Simulation summary

Calculations on monolayer MoSi2N4 on AuAl2(111) with r²SCAN+rVV10 with HSE06 band edges (remark: this method failed a lab check: a barrier's change between two contacts, against spectra) yield a Schottky barrier height for electrons of 0.372 eV and a Schottky barrier height for holes of 2.005 eV. With HSE06 hybrid DFT, we obtain for Ag$_{2}$MnTeO$_{6}$ [R3] an ε$_{∞}$ of 5.10, a refractive index of 2.26, a Δn of 0.170, a sub-bandgap reflectance of 0.149 and a high-frequency polarizability α$_{∞}$ of 17.6 Å³ per formula unit.